{"compound": "monoclinic PbSbO2I", "space_group": "P2_1/m", "method": "r²SCAN", "me* [mₑ]": 0.72}
{"compound": "YZrTaO6", "space_group": "P42nm", "method": "EV93", "me* [mₑ]": 1.80}
{"compound": "monoclinic Ba3Pb(SO4)4", "space_group": "Pm", "method": "r²SCAN", "me* [mₑ]": 3.10}
{"compound": "trigonal CdMnPoO6", "space_group": "P-31c", "method": "r²SCAN", "me* [mₑ]": 0.57}
{"compound": "orthorhombic Ba3TaAs3O", "space_group": "Pnma", "method": "r2SCAN+rVV10", "me* [mₑ]": 0.90}
{"compound": "monoclinic BiSnO2F", "space_group": "P2_1/m", "method": "r²SCAN", "me* [mₑ]": 0.68}
{"compound": "kesterite-type Cu2ZnGeTe4", "method": "HSE06 + spin-orbit coupling", "me* [mₑ]": 0.27}
{"compound": "orthorhombic Ag2GeS2Se", "space_group": "Cmc2_1", "method": "WC", "me* [mₑ]": 0.09}
{"compound": "tetragonal Cu2MgO4", "space_group": "I4_1/amd", "method": "r²SCAN", "me* [mₑ]": 1.50}
{"compound": "tetragonal KIF", "space_group": "I4/mmm", "method": "r2SCAN+rVV10", "me* [mₑ]": 0.97}
{"compound": "rhombohedral MgHgO2", "space_group": "R-3m", "method": "SCAN+rVV10", "me* [mₑ]": 0.41}
{"compound": "rhombohedral Rb2PbZnCl6", "space_group": "R-3", "method": "r2SCAN+rVV10", "me* [mₑ]": 0.42}